Calculated properties

With r2SCAN meta-GGA, we obtain for TaSbO4 (Pnna) a unit cell volume (Z = 4) of 328.8 Å³.
Calculations on CsLiMgS2 (I-4m2) with HSE06 hybrid DFT yield a conventional cell volume (Z = 2) of 249.7 Å³.
Calculations on C12H14Cl2N2O8 (P-1, triclinic) with HSE06+D3 yield a volume of the unit cell of 383.3 Å³ and a number of formula units Z of 1.
Calculations on Ge2 Rh2 Sr1 (I4/mmm, tetragonal) with r2SCAN meta-GGA yield a conventional cell volume (Z = 2) of 190.6 Å³.
Calculations on Mg4 O5 V1 (P-3m1, trigonal) with r²SCAN+U yield a cell volume V of 94.80 Å³ and a number of atoms in the cell of 10.
Calculations on Br7 In1 Na2 Pb2 (Imm2, orthorhombic) with r²SCAN+rVV10 yield a unit cell volume (Z = 2) of 830.4 Å³.
With optPBE-vdW, we obtain for Cu1 Mg1 Sc1 (I4mm, tetragonal) a volume of the conventional unit cell (Z = 2) of 114.2 Å³.
Calculations on rock-salt SrSe (Fm-3m) with SevenNet-l3i5+D3(BJ) (machine-learned potential) yield a conventional cell volume (Z = 4) of 240.5 Å³.